First-principles data

When Co3IrSb12 in R-3, #148 is calculated with r2SCAN meta-GGA, the number of electrons in occupied 5p states per Sb atom is 3.3 and the Sb 5p-band center vs. VBM (occupied states) is -3.33 eV.

When Fe3Rh4Sn in P4/mmm, #123 is calculated with r2SCAN meta-GGA, the number of electrons in occupied 3d states per Fe atom is 6.4, the occupied Fe 3d band center relative to the Fermi level is -3.96 eV, the number of electrons in occupied 4d states per Rh atom is 8.5, the occupied Rh 4d band center relative to the Fermi level is -2.97 eV, the number of electrons in occupied 5s states per Sn atom is 1.3 and the occupied Sn 5s band center relative to the Fermi level is -8.88 eV.

We ran r²SCAN+rVV10 on BaLaAgTe3 in Cmcm, #63 and found that its number of electrons in occupied 4d states per Ag atom is 9.9, its Ag 4d-band center vs. VBM (occupied states) is -4.04 eV, its number of electrons in occupied 5p states per Ba atom is 6.0, its Ba 5p-band center vs. VBM (occupied states) is -13.29 eV, its number of electrons in occupied 5d states per La atom is 1.9 and its number of electrons in occupied 4f states per La atom is 0.2.

When SrLaTi2O6 in Pc, #7 is calculated with r²SCAN+U, the number of electrons in occupied 2p states per O atom is 5.0 and the O 2p-band center vs. VBM (occupied states) is -5.02 eV.

When Ti2PdC in R3m is calculated with r2SCAN meta-GGA, the number of electrons in occupied 3d states per Ti atom is 2.8, the occupied Ti 3d band center relative to the Fermi level is -2.59 eV, the number of electrons in occupied 4d states per Pd atom is 9.3, the occupied Pd 4d band center relative to the Fermi level is -3.43 eV, the number of electrons in occupied 2p states per C atom is 3.3 and the occupied C 2p band center relative to the Fermi level is -3.69 eV.

We ran r2SCAN meta-GGA on ordered ZrGa0.5Al1.5 in R-3m, #166 and found that its number of electrons in occupied 3p states per Al atom is 2.2 and its occupied Al 3p band center relative to the Fermi level is -3.90 eV.

When Ti2TaNb in P4/mmm is calculated with r2SCAN meta-GGA, the number of electrons in occupied 3d states per Ti atom is 2.9, the occupied Ti 3d band center relative to the Fermi level is -1.28 eV, the number of electrons in occupied 5d states per Ta atom is 4.1, the occupied Ta 5d band center relative to the Fermi level is -1.61 eV, the number of electrons in occupied 4d states per Nb atom is 4.5 and the occupied Nb 4d band center relative to the Fermi level is -1.57 eV.

We ran r2SCAN meta-GGA on AuAs2 in Pnnm, #58 and found that its number of electrons in occupied 5d states per Au atom is 9.3, its occupied Au 5d band center relative to the Fermi level is -5.54 eV, its number of electrons in occupied 4s states per As atom is 1.8, its occupied As 4s band center relative to the Fermi level is -11.12 eV, its number of electrons in occupied 4p states per As atom is 3.4 and its occupied As 4p band center relative to the Fermi level is -3.77 eV.

We ran r²SCAN+U on CrVAsO6 in P42nm and found that its number of electrons in occupied 4p states per As atom is 1.1, its As 4p-band center vs. VBM (occupied states) is -6.75 eV, its number of electrons in occupied 2p states per O atom is 4.9 and its O 2p-band center vs. VBM (occupied states) is -3.88 eV.

When Bi3InMo2O12 in C2/c, #15 is calculated with r2SCAN meta-GGA, the number of electrons in occupied 5p states per In atom is 0.7, the In 5p-band center vs. VBM (occupied states) is -3.15 eV, the number of electrons in occupied 4d states per Mo atom is 3.4, the Mo 4d-band center vs. VBM (occupied states) is -4.26 eV, the number of electrons in occupied 2p states per O atom is 4.8 and the O 2p-band center vs. VBM (occupied states) is -2.52 eV.

We ran r2SCAN meta-GGA on BaCa2Mg in P4mm, #99 and found that its number of electrons in occupied 5p states per Ba atom is 6.0 and its occupied Ba 5p band center relative to the Fermi level is -14.41 eV.

We ran r2SCAN meta-GGA on Rh5Sn in C2/m and found that its number of electrons in occupied 4d states per Rh atom is 8.2, its occupied Rh 4d band center relative to the Fermi level is -2.79 eV, its number of electrons in occupied 5s states per Sn atom is 1.3, its occupied Sn 5s band center relative to the Fermi level is -8.81 eV, its number of electrons in occupied 5p states per Sn atom is 2.6 and its occupied Sn 5p band center relative to the Fermi level is -4.42 eV.

When Ba2AuAs3 in Fmmm, #69 is calculated with r²SCAN+rVV10, the number of electrons in occupied 4p states per As atom is 4.1 and the occupied As 4p band center relative to the Fermi level is -2.77 eV.

When Ti6CSb2 in I4/mmm, #139 is calculated with r2SCAN meta-GGA, the number of electrons in occupied 3d states per Ti atom is 3.0, the occupied Ti 3d band center relative to the Fermi level is -1.78 eV, the number of electrons in occupied 2p states per C atom is 3.4, the occupied C 2p band center relative to the Fermi level is -3.87 eV, the number of electrons in occupied 5s states per Sb atom is 1.5 and the occupied Sb 5s band center relative to the Fermi level is -10.78 eV.

We ran r2SCAN meta-GGA on HfIr7 in Fm-3m, #225 and found that its number of electrons in occupied 5d states per Hf atom is 3.1, its occupied Hf 5d band center relative to the Fermi level is -4.01 eV, its number of electrons in occupied 5d states per Ir atom is 7.9 and its occupied Ir 5d band center relative to the Fermi level is -3.67 eV.

When La2Ni3GaSn4 in P-4m2, #115 is calculated with r2SCAN meta-GGA, the number of electrons in occupied 5p states per Sn atom is 2.8 and the occupied Sn 5p band center relative to the Fermi level is -3.10 eV.

We ran r²SCAN+rVV10 on C5HN9O4 in P21/c and found that its number of electrons in occupied 2p states per C atom is 2.2, its C 2p-band center vs. VBM (occupied states) is -5.24 eV, its number of electrons in occupied 1s states per H atom is 0.4, its H 1s-band center vs. VBM (occupied states) is -7.51 eV, its number of electrons in occupied 2p states per O atom is 4.3 and its O 2p-band center vs. VBM (occupied states) is -3.48 eV.

We ran r²SCAN+rVV10 on Ca10Bi4O3 in I4/mmm, #139 and found that its number of electrons in occupied 6s states per Bi atom is 1.8, its occupied Bi 6s band center relative to the Fermi level is -12.05 eV, its number of electrons in occupied 6p states per Bi atom is 4.9, its occupied Bi 6p band center relative to the Fermi level is -3.55 eV, its number of electrons in occupied 2p states per O atom is 5.4 and its occupied O 2p band center relative to the Fermi level is -6.01 eV.

We ran r2SCAN meta-GGA on Ba2Mg3ZnGe4 in P-4m2 and found that its number of electrons in occupied 4p states per Ge atom is 3.9 and its occupied Ge 4p band center relative to the Fermi level is -1.99 eV.

When La4Au2N in Cmce, #64 is calculated with r2SCAN meta-GGA, the number of electrons in occupied 5d states per La atom is 2.0, the occupied La 5d band center relative to the Fermi level is -1.88 eV, the number of electrons in occupied 4f states per La atom is 0.2, the occupied La 4f band center relative to the Fermi level is -2.19 eV, the number of electrons in occupied 5d states per Au atom is 9.5 and the occupied Au 5d band center relative to the Fermi level is -4.93 eV.

We ran r²SCAN+rVV10 on Cs2CaTe2 in Ibam, #72 and found that its number of electrons in occupied 5p states per Cs atom is 6.0, its Cs 5p-band center vs. VBM (occupied states) is -8.41 eV, its number of electrons in occupied 5s states per Te atom is 1.8, its Te 5s-band center vs. VBM (occupied states) is -9.35 eV, its number of electrons in occupied 5p states per Te atom is 5.4 and its Te 5p-band center vs. VBM (occupied states) is -0.77 eV.

When Ca2NiCu2 in Immm is calculated with r2SCAN meta-GGA, the number of electrons in occupied 3d states per Ni atom is 9.1, the occupied Ni 3d band center relative to the Fermi level is -1.32 eV, the number of electrons in occupied 3d states per Cu atom is 9.8 and the occupied Cu 3d band center relative to the Fermi level is -3.20 eV.

We ran r2SCAN meta-GGA on LaIr2In5 in Immm, #71 and found that its number of electrons in occupied 5d states per La atom is 1.9, its occupied La 5d band center relative to the Fermi level is -2.25 eV, its number of electrons in occupied 4f states per La atom is 0.2, its occupied La 4f band center relative to the Fermi level is -1.33 eV, its number of electrons in occupied 5d states per Ir atom is 8.2 and its occupied Ir 5d band center relative to the Fermi level is -2.36 eV.

When YPd9Bi2 in P4/mmm is calculated with r2SCAN meta-GGA, the number of electrons in occupied 6p states per Bi atom is 2.9 and the occupied Bi 6p band center relative to the Fermi level is -4.73 eV.